Q: What does DFT-HSE06 give for RbKPd (F-43m)?
A: The theoretical bandgap is 0.9 eV.

Q: What does HSE06@PBE give for Sr2AlTaO6 (I4/m)?
A: The theoretical bandgap is 5.5 eV.

Task: estimate the DFT-HSE06 result for PdIF (Pc).
Answer: theoretical bandgap 1.1 eV

Task: estimate the G0W0 with spin-orbit coupling result for Hg3TiS2F6 (P-3m1).
Answer: theoretical bandgap 4.8 eV

Task: estimate the an optimally tuned hybrid with spin-orbit coupling result for SnPO3F (P21/c).
Answer: theoretical bandgap 6.2 eV

Q: What does B3LYP give for zinc-blende HgTe?
A: The theoretical bandgap is 0.0 eV.
Experiment gives it a band gap of 0.0 eV (zincblende, 298 K, zero-gap, direct).

Q: What does PBE0 give for cubic PbZrO3 (Pm-3m)?
A: The theoretical bandgap is 4.2 eV.

Q: What does DFT-r2SCAN give for ThTi2O6 (C2/c)?
A: The theoretical bandgap is 3.7 eV.

Task: estimate the GW (G0W0 from PBE) result for griceite (LiF) (uniaxially strained by +1.5% along [001], zero transverse strain).
Answer: theoretical bandgap 13.4 eV
Measurements on unstrained LiF (NaCl structure, Fm-3m) find a band gap of 13.6 eV.

Task: estimate the DFT-HSE06 result for chalcopyrite CuBSe2.
Answer: theoretical bandgap 2.4 eV

Q: What does DFT-r2SCAN give for Pb2GaNbO6 (Amm2) (NSP calculation)?
A: The theoretical bandgap is 2.5 eV.

Q: What does DFT-HSE06 give for TiIF3 (P4/nmm)?
A: The theoretical bandgap is 0.9 eV.

Task: estimate the GW (G0W0 from r2SCAN) result for Na3As (P63cm) (start: r²SCAN).
Answer: theoretical bandgap 1.1 eV

Task: estimate the HSE06@PBE result for B1 RbBr.
Answer: theoretical bandgap 5.5 eV
As measured, RbBr (Fm-3m) has a band gap of 7.4 eV (rocksalt).

Q: What does r2SCAN+rVV10 give for Pb(OH)4 (I41)?
A: The theoretical bandgap is 1.3 eV.

Task: estimate the HSE06 with spin-orbit coupling result for NaSnTeI (P4/nmm).
Answer: theoretical bandgap 0.5 eV